Simulation summary

Crystal  Symmetry  Theory  Result
Y8CP3S3  R-3m, #166  r2SCAN meta-GGA  number of 4d electrons per yttrium atom in filled states 2.0; number of 2p electrons per carbon atom in filled states 3.4; mean energy of the filled carbon 2p states measured from the Fermi level -2.19 eV; number of 3p electrons per phosphorus atom in filled states 3.9; mean energy of the filled phosphorus 3p states measured from the Fermi level -3.18 eV; number of 3p electrons per sulfur atom in filled states 4.7
Ca2ScPt4Al3  P-4m2, #115  r2SCAN meta-GGA  atomic volume 19.4 Å^3/atom
Ag2CdTiS2Se2  Fmm2, #42  r2SCAN meta-GGA  softest optical mode frequency at q = 0 (negative if unstable) 34.68 cm-1
ordered GaSb0.25As0.75  P3m1, #156  r²SCAN+rVV10  net magnetization 0.00 μ_B/atom